## triclinic Sn2Hg3Cs2S8 (P-1)
r2SCAN+rVV10 results
total magnetic moment: 0.00 μB/formula unit

## cubic AlZrNi2 (Fm-3m)
DFT (PBE) results
total magnetic moment: 0.00 μB/formula unit

## VCl3 (R-3)
LAK results
total magnetic moment: 2.0 μB/formula unit

## orthorhombic Al3Sr7N2 (Cmmm)
r2SCAN meta-GGA results
total magnetic moment: 0.00 μB/formula unit